First-principles data

With r2SCAN+D3(BJ)-ATM, we obtain for HfNb2Au9 [No. 164] a volume of the conventional unit cell (12 atoms) of 214.7 Å³. With r2SCAN+rVV10, we obtain for TiP [I41md] a volume of the conventional unit cell of 124.1 Å³, a number of formula units Z of 4 and a volume per atom of 15.51 Å³. Calculations on Ca4AsTe2Cl [No. 139] with DFT-r2SCAN yield a volume of the conventional unit cell of 480.6 Å³ and a number of formula units Z of 2. With DFT-PBEsol, we obtain for Ti6IrPd [No. 187] a volume of the conventional unit cell of 125.1 Å³, a number of formula units Z of 1 and a volume per atom of 15.63 Å³.